* CaZn2Sb2 (P-3m1, no. 164), -0.5% biaxial strain in the (0001) plane: DFT-PBE electronic density of states near the Fermi level (within about 0.2 eV) 0.033 states/eV per atom
* MoTaW2 (P4/mmm, no. 123), on the lattice of TiTaW2: DFT (LDA) electronic density of states near the Fermi level (within about 0.2 eV) 0.394 states/eV per atom, mean carrier speed at the Fermi energy 7.851 10⁵ m/s
* Hf2RuNi (110) surface (P4/mmm, no. 123), 4.5 Å film: WC electronic density of states near the Fermi level (within about 0.2 eV) 0.594 states/eV per atom
* MoRuNiAl (P4mm, no. 99), on the lattice of TaRuNiAl: DFT (LDA) electronic density of states near the Fermi level (within about 0.2 eV) 1.220 states/eV per atom, mean carrier speed at the Fermi energy 2.444 10⁵ m/s
* Lu (P63/mmc), +2% uniaxial strain along [0001], other dimensions held: PBE+SOC electronic density of states near the Fermi level (within about 0.2 eV) 1.695 states/eV per atom, mean carrier speed at the Fermi energy 2.975 10⁵ m/s
* NaCl-type lanthanum monosulphide, -2.4% biaxial strain in the (001) plane: DFT-PBEsol electronic density of states near the Fermi level (within about 0.2 eV) 0.526 states/eV per atom, mean carrier speed at the Fermi energy 7.330 10⁵ m/s, isotropically averaged Drude plasma energy 6.051 eV, ħω_p,ab 6.149 eV, free-carrier plasma energy in the c direction 5.849 eV, ⟨ρλ⟩ (orientational average) 10.80 10⁻¹⁶ Ω m²
* MoRuN (P4/nmm, no. 129), on the lattice of TaRuN: vdW-DF electronic density of states near the Fermi level (within about 0.2 eV) 0.894 states/eV per atom
* HfF2 (I4/mmm, no. 139): SCAN electronic density of states near the Fermi level (within about 0.2 eV) 0.533 states/eV per atom, mean carrier speed at the Fermi energy 3.726 10⁵ m/s